Computed values

monoclinic Sb6S4Se2Te3 [Cm], free-standing 2D crystal, 2 layers by rVV10 => cleaving energy 0.40 J m-2
rhombohedral LuOBr (lutetium oxybromide) [R-3m], free-standing 2D crystal, 1 layer by HSE06+D3 => cleaving energy 0.18 J m-2
monoclinic In5GaSe3S3 [Cm], free-standing 2D crystal, 2 layers by MACE-MPA-0+D3(BJ) (machine-learned potential) => cleaving energy 0.29 J m-2
monoclinic WSnS4 [C2/m], free-standing 2D crystal, 2 layers by r2SCAN+D3(BJ) (remark: doubtful) => cleaving energy 0.36 J m-2